## Zr3Mn2Ga6 (Pmmn)
DFT (r2SCAN) results
conventional cell volume: 373.8 Å³
number of atoms in the cell: 22
volume per atom: 16.99 Å³

## AgCaAlAs2 (Pmmm)
DFT-PBE results
conventional cell volume (Z = 1): 138.7 Å³

## TlGaO2 (Ima2)
MACE-MPA-0 (machine-learned potential) results
conventional cell volume (16 atoms): 265.7 Å³

## Zr2NiGe2PS (P4/nmm)
DFT (r2SCAN) results
conventional cell volume (Z = 2): 228.3 Å³

## IrCuAl2 (Fm-3m)
WC results
conventional cell volume: 212.8 Å³
number of atoms in the cell: 16
volume per atom: 13.30 Å³

## CdZnPb2Sb4 (I-4)
hybrid DFT (HSE06) results
conventional cell volume (16 atoms): 556.1 Å³

## VNbP2 (Pmc21)
hybrid DFT (HSE06) results
conventional cell volume (Z = 2): 115.8 Å³

## Cu2CdSiTe4 (Aem2)
DFT (r2SCAN) results
conventional cell volume (32 atoms): 906.1 Å³
volume per atom: 28.31 Å³

## Sc3InO6 (R3)
SevenNet-l3i5 (machine-learned potential) results
conventional cell volume (hexagonal axes): 369.1 Å³
number of atoms in the cell: 30
volume per atom: 12.30 Å³

## Li2AgAs (P63/mmc)
DFT-PBE results
conventional cell volume: 139.0 Å³
number of formula units Z: 2

## Sr6In2NF (I4/mmm)
DFT (r2SCAN) results
conventional cell volume (20 atoms): 592.6 Å³

## carbon dioxide-V
optB86b-vdW results
conventional cell volume: 91.56 Å³
number of atoms in the cell: 12
volume per atom: 7.630 Å³

## Heusler MnAu2Al
PET-OMat-S (machine-learned potential) results
conventional cell volume: 259.9 Å³
number of formula units Z: 4

## GeN (C2/m)
DFT (r2SCAN) results
conventional cell volume (160 atoms): 2190 Å³

## Pb3Mg2S5 (I4/mmm)
hybrid DFT (HSE06) results
conventional cell volume: 470.8 Å³
number of atoms in the cell: 20

## α-lithium metagallate
DFT-PBEsol results
conventional cell volume (hexagonal axes, 12 atoms): 106.3 Å³
volume per atom: 8.856 Å³

## ordered In0.5Ga0.5S (P-6m2)
r²SCAN+D3(BJ) results
conventional cell volume: 191.1 Å³
number of atoms in the cell: 8
volume per atom: 23.88 Å³

## ordered ZnSe0.8Te0.2 (I-4m2)
PET-MAD-S 1.6 (machine-learned potential) results
conventional cell volume: 476.6 Å³
number of atoms in the cell: 20

## LuPdAl (Pnma)
DFT-PBEsol results
conventional cell volume: 222.0 Å³
number of formula units Z: 4

## Ta4Al2CN (P-31m)
DFT-PBEsol results
conventional cell volume: 334.4 Å³
number of formula units Z: 3

## CoNi5Al2 (I4/mmm)
DFT (r2SCAN) results
conventional cell volume (Z = 2): 177.0 Å³

## TaCo2Al (P4/mmm)
SevenNet-l3i5 (machine-learned potential) results
remark: doubtful: it relaxed to a cell whose proportions differ from the given one's by over 8%
conventional cell volume (4 atoms): 52.03 Å³

## Nb2Mo2Se5S (Pm)
PET-OMAD-S (machine-learned potential) results
conventional cell volume: 184.7 Å³
number of formula units Z: 1
volume per atom: 18.47 Å³

## Sr2Ni15Zn2 (R-3m)
DFT (r2SCAN) results
conventional cell volume (hexagonal axes): 744.4 Å³
number of formula units Z: 3

## Pd3TeS3Se2 (Cm)
DFT-PBEsol results
conventional cell volume (18 atoms): 332.3 Å³

## InGa3O6 (Cm)
DFT-PBEsol results
conventional cell volume: 233.0 Å³
number of formula units Z: 2
volume per atom: 11.65 Å³

## Y4HfN5 (I4/m)
DFT (r2SCAN) results
conventional cell volume (Z = 2): 277.2 Å³
volume per atom: 13.86 Å³

## Pd2TiIn (Fm-3m)
BEEF-vdW results
conventional cell volume (16 atoms): 273.6 Å³
volume per atom: 17.10 Å³

## potassium hexafluorobismuthate(V) (KBiF6) (I4/m)
PBE0 results
conventional cell volume (16 atoms): 404.2 Å³

## Tl2PBi (I-42d)
hybrid DFT (HSE06) results
conventional cell volume: 533.8 Å³
number of atoms in the cell: 16

## KNi2As (P63/mmc)
DFT (r2SCAN) results
conventional cell volume: 163.2 Å³
number of atoms in the cell: 8

## MgSn (Pm-3m)
DFT-PBEsol results
conventional cell volume (Z = 1): 47.09 Å³
volume per atom: 23.55 Å³